crystal & space group & case & method & remark & result \\
\hline
Au1 Sc2 Se1 & Cmcm & - & r2SCAN meta-GGA & - & main component Vzz of the EFG tensor at Se 3.54 ×10²¹ V/m²; electric field gradient asymmetry η at the selenium nucleus 0.29 \\
β-Ge3N4 & P63/m & interstitial H & HSE06 hybrid DFT & - & trap level Et − Ev (+1/−1) 3.31 eV; trap depth Ec − Et (+1/−1) 0.39 eV \\
Cr1 O11 P4 & P2_1/c & - & r²SCAN+U & - & chromium site moment 3.15 μ_B \\
Cu2 O7 Sr4 & P2_1/c & nitrogen at the oxygen position (NO), 2a site (0, 0, 0), in equilibrium with the host's decomposition products & r²SCAN with HSE06 band edges & - & formation energy in the +2 charge state with the Fermi level at the valence band maximum 2.35 eV; formation energy in the +1 charge state with the Fermi level at the valence band maximum 3.19 eV; formation energy in the 0 charge state with the Fermi level at the valence band maximum 4.43 eV; formation energy in the -1 charge state with the Fermi level at the valence band maximum 6.72 eV \\
Li4 O16 Ti5 V3 & Cm & - & r²SCAN+U & - & theoretical minimum direct band gap 0.66 eV \\
Au2Sb3 & R-3m & - & r2SCAN meta-GGA & - & Fermi-level DOS including spin-orbit effects 0.45 per eV per atom \\
Al2 Cr1 Ge1 & I4/mmm & P = 5 GPa & GGA-PBEsol & - & magnetization M 0.00 μ_B/atom \\
Ge2 O1 S6 Sr2 Zn1 & P-42_1m & 600 K & r2SCAN meta-GGA & - & frequency at 50% cumulative lattice thermal conductivity for 100 nm grains 42 cm-1; frequency at 90% cumulative lattice thermal conductivity for 100 nm grains 115 cm-1 \\
Ag1 Bi1 S3 Sr1 & P2_1/m & - & r²SCAN+rVV10 & - & elastic stiffness C44 19.5 GPa; elastic stiffness C55 21.4 GPa; elastic stiffness C66 41.5 GPa; elastic stiffness C15 -6.0 GPa; elastic stiffness C25 0.7 GPa; elastic stiffness C35 -2.6 GPa \\
macedonite (PbTiO3) & - & titanium self-interstitial (Ti_i) & DD-RSH-CAM & - & trap level Et − Ev (+4/+3) 1.69 eV; trap depth Ec − Et (+4/+3) 2.16 eV \\
Ho2GeCl2 & P-3m1 & - & HSE06 hybrid DFT & 4f levels left out & theoretical band gap Eg 0.52 eV \\
Bi2Te2Se on GaS & - & - & r²SCAN+rVV10 with HSE06 band edges & - & conduction band offset Ec(Bi2Te2Se) − Ec(GaS) -1.47 eV \\
Sr2ScCuO6 & Fm-3m & - & LAK & - & electronic DOS in a window of about ±0.2 eV centered on the Fermi energy 0.362 states/eV per atom \\
Bi1 Na1 Zn1 & F-43m & - & vdW-DF-cx & - & crystallographic density Dx 6.53 g/cm3; E_compound − E_competing phases 52 meV per atom; total density of states (TDOS) at EF 0.06 per eV per atom \\
Mg5 Ni3 & C2/c & - & r2SCAN meta-GGA & - & N(EF) 0.42 per eV per atom \\
Cd1 Pb1 Te2 & P3m1 & - & r2SCAN meta-GGA & - & theoretical band gap Eg 1.05 eV \\
P4/nmm BiOCl (001)/Im-3m Ta (110) & - & - & r²SCAN+rVV10 & this method missed its lab check & bulk-crystal DC dielectric constant of the film material in the thickness direction 11.8; bulk ε∞ of the film material along the surface normal 4.77 \\
PdTi2Ge2 & P4/mbm & (100) surface, 9.6 Å film & optB88-vdW & - & electronic DOS in a window of about ±0.2 eV centered on the Fermi energy 1.035 states/eV per atom \\
Ga2S3 & Imm2 & Ga vacancy, in the growth that favours it most & r²SCAN with HSE06 band edges & further charges may be stable & defect formation energy E^f for a mid-gap Fermi level 0.83 eV \\
Ho1 Na1 Ni1 O6 W1 & P2_1 & 300 K & r²SCAN+U & - & lattice thermal conductivity along the a axis within a single 100 nm grain 2.9 W m⁻¹ K⁻¹; κL along b in a single 100 nm grain 3.1 W m⁻¹ K⁻¹; lattice contribution to the thermal conductivity along c within one grain of size 100 nm 2.2 W m⁻¹ K⁻¹ \\
SrNiGe2 & R-3m & (11-20) surface, 8.0 Å film & r²SCAN+rVV10 & - & WF 3.56 eV \\
ZnTiH6 & R-3m & - & rSCAN & - & electronic DOS in a window of about ±0.2 eV centered on the Fermi energy 0.294 states/eV per atom \\
PTeCl9 & Ima2 & - & r²SCAN+rVV10 & - & elastic stiffness C11 23.7 GPa; elastic stiffness C12 9.3 GPa; elastic stiffness C13 8.2 GPa; elastic stiffness C22 20.7 GPa; elastic stiffness C23 11.2 GPa; elastic stiffness C33 21.5 GPa \\
Co1 Rh3 & Pm-3m & - & r2SCAN meta-GGA & - & average Bader volume of Co 10.1 Å3; average Bader volume of Rh 14.3 Å3 \\
P2 Pd1 Re1 & P2/m & - & r²SCAN+rVV10 & - & crystallographic density Dx 10.02 g/cm3; E_compound − E_competing phases 98 meV per atom; cohesive energy 5.25 eV per atom; total density of states (TDOS) at EF 0.36 per eV per atom \\
Sb1 Sn1 Te2 Y4 & P2/m & - & r²SCAN+rVV10 & - & N(EF) 0.25 per eV per atom \\
low-temperature monoclinic BaBiO3 & P2_1/c & - & r2SCAN meta-GGA & - & main component Vzz of the EFG tensor at Ba -6.52 ×10²¹ V/m²; electric field gradient asymmetry η at the barium nucleus 0.37; size of the Ba NMR quadrupolar coupling CQ 37.2 MHz; maximum barium nuclear quadrupole resonance (NQR) frequency 19.0 MHz \\
Ni3 Sb2 Se2 & C2/m & - & r2SCAN meta-GGA & - & (ρλ)_max (worst transport axis) 31.4 ×10⁻¹⁶ Ω m² \\
Ag1 Se4 Tl2 U1 & P2/m & - & r²SCAN+rVV10 & - & electron DOS mass mde 5.3 m_0; NC (300 K) 3e+20 cm⁻³; CB1–CB2 separation within the CBM spin channel 0.10 eV; mh 0.45 m_0; hole density-of-states effective mass 0.65 m_0; effective density of states in the valence band at 300 K 1.3e+19 cm⁻³ \\
TiP2Se6 & R3 & - & r²SCAN+rVV10 & - & bulk modulus divided by modulus of rigidity 1.44; longitudinal speed of sound 3.02 km s⁻¹; shear-wave speed cs 1.81 km s⁻¹; Debye sound velocity vD 2.00 km s⁻¹; Debye temperature θD 202 K; κph,min 0.42 W m⁻¹ K⁻¹ \\
C11H11N3O2 & P-1 & - & r2SCAN meta-GGA & - & bandgap (r2SCAN, SOC not included) 1.28 eV \\
alpha-PbO & P4/nmm & carbon at the oxygen position (CO), in the growth limit that most favours this defect & r²SCAN+rVV10 with HSE06 band edges & further charges may be stable & formation energy in the -2 charge state with the Fermi level at the valence band maximum 7.38 eV \\